Simulation summary

We ran SevenNet-l3i5 (machine-learned potential) on MgLa3O (Pm-3m, no. 221) and found that its cell volume (5 atoms) is 133.9 Å³.

We ran SevenNet-0 (machine-learned potential) on Hf2ZrSiO8 (P-42m, no. 111) and found that its cell volume is 128.1 Å³ and its number of atoms in the cell is 12.

We ran BEEF-vdW on TaRhAuZn (I-4m2, no. 119) and found that its cell volume (Z = 2) is 128.0 Å³.

When Na2BaMgP (P4/nmm, no. 129) is calculated with r²SCAN+rVV10, the cell volume (10 atoms) is 326.3 Å³.

When Pt2AgH (P-3m1, no. 164) is calculated with r²SCAN+rVV10, the cell volume (4 atoms) is 49.52 Å³.

When LaMg3Ir (P2_1/m, no. 11) is calculated with r2SCAN, the cell volume (10 atoms) is 233.5 Å³ and the volume per atom is 23.35 Å³.

When ZrTi2Ru3 (P4/mmm, no. 123) is calculated with PBEsol, the cell volume (Z = 1) is 90.25 Å³ and the volume per atom is 15.04 Å³.

We ran r²SCAN+SOC on Na2KAt3 (P-3m1, no. 164) and found that its cell volume is 244.6 Å³, its number of formula units Z is 1 and its volume per atom is 40.77 Å³.

We ran MEAM (force field) on MnFeNi6 (P4/mmm, no. 123) and found that its cell volume is 180.2 Å³ and its number of atoms in the cell is 16.

When TiTa2W3 (P2/m) is calculated with r2SCAN, the cell volume (Z = 1) is 99.30 Å³.

When zincblende zirconium monocarbide is calculated with r²SCAN+rVV10, the cell volume is 131.0 Å³ and the number of atoms in the cell is 8.

When infinite-layer CaCuO2 is calculated with SevenNet-l3i5 (machine-learned potential), the cell volume (4 atoms) is 48.07 Å³ and the volume per atom is 12.02 Å³.